DFT results

## O1 S2 Y2 (space group No. 14), S-site vacancy ($\mathrm{V_{S}}$), at (0.42, 0.22, 0.47) on a 4e lattice site
hybrid DFT (HSE06) results
remark: further charges may be stable
transition level above valence band (+2/+1): 2.19 eV
transition level below conduction band (+2/+1): 1.39 eV
transition level above valence band (+1/0): 2.79 eV
transition level below conduction band (+1/0): 0.79 eV

## beta-AgVO3 (space group Cm), V vacancy, site 2a at 0.87 0 0.3
r²SCAN with HSE06 band edges results
remark: further charges may be stable
transition level above valence band (-1/-2): 2.12 eV
transition level below conduction band (-1/-2): 0.73 eV
transition level above valence band (-2/-4): 2.36 eV
transition level below conduction band (-2/-4): 0.49 eV
transition level above valence band (-4/-5): 2.67 eV
transition level below conduction band (-4/-5): 0.19 eV

## B2 Bi1 Lu1 O6 (space group No. 148), Pb substitutional on Bi ($\mathrm{Pb_{Bi}}$)
r²SCAN with HSE06 band edges results
transition level above valence band (0/-1): 1.49 eV
transition level below conduction band (0/-1): 3.76 eV

## 2H-WSe$_{2}$ (space group No. 194), vacancy–vacancy complex ($\mathrm{V_{W}}$–$\mathrm{V_{W}}$)
DFT (r2SCAN) results
remark: v_W–v_W(-3) may not be converged
transition level above valence band (-2/-3): 1.17 eV